First-principles data

Fm-3m RbBr(100) on P21/c La2SiO5(10-1) by r2SCAN+rVV10 with HSE06 band edges → hole barrier from the film into the substrate -0.12 eV, electron barrier from the substrate into the film -1.00 eV
Lu₂Mg₃Pb₃ (P6₃/mcm), (303̄4) slab by r2SCAN → surface energy 0.77 J/m^2
AlBa₂LaS₅ (Cmc2₁) by r2SCAN+rVV10 → number of electrons in occupied 5p states per Ba atom 6.0, occupied Ba 5p band center relative to the valence band maximum -11.53 eV, number of electrons in occupied 5d states per La atom 1.8, number of electrons in occupied 4f states per La atom 0.2, occupied La 4f band center relative to the valence band maximum -0.80 eV, number of electrons in occupied 3p states per Al atom 1.7
TaTe₄(100) [P4/mcc] deposited on Ba₃As₁₄(001) [P2₁/c] by r2SCAN+rVV10 (remark: this method failed a lab check: work of separation) → ideal work of separation 0.27 J/m^2
Nb₅Pt₄Zn (P4/mmm) by r2SCAN → hyperbolic bandwidth 0.00 eV, interband ε2 averaged over 800–2500 nm 36
FPSrZn (P4/nmm), Zn-site vacancy, in the growth regime where the defect forms most readily by r2SCAN with HSE06 band edges (remark: further charges may be stable) → formation energy (charge +2, Fermi level at VBM) 1.82 eV, formation energy (charge +1, Fermi level at VBM) 2.78 eV, formation energy (charge 0, Fermi level at VBM) 1.85 eV, formation energy (charge -2, Fermi level at VBM) 2.38 eV
Cd₂InKS₄ (I4̄2m) by LMBJ → computed electronic band gap 2.90 eV
Ba₂S₃Zn (Pnma), (101) slab, Ba termination above 2 S and BaS by r2SCAN+rVV10 → E − E_VBM of occupied surface states 0.44 eV, mean in-plane tensile surface stress -0.1 N/m
Fe₂SbZr (P6₃/mmc) by PBEsol (remark: not the ground state) → min. optical phonon freq. at Γ (imag. as negative) 104.5 cm-1
AgBaSi (Immm) by r2SCAN → bare Drude plasma energy 3.16 eV, smallest principal value of unscreened ħω_p 1.48 eV, first (lowest) plasmon energy 9.93 eV, plasmonic quality factor −ε1/ε2 at 633 nm 0.41, αs (opaque sample) 51 %
C₅H₅BBrF₄N (C2/c) by r2SCAN+rVV10 shifted to the HSE06 gap → 589 nm refractive index along an indicatrix axis inclined at 53° to a 1.44, n at 589 nm along the indicatrix axis 33° from the crystallographic c axis 1.70, refractive index for 589 nm light polarised parallel to the b-axis 1.83
Co2RhS4 (Imma) by r2SCAN → electron effective mass 0.98 m_0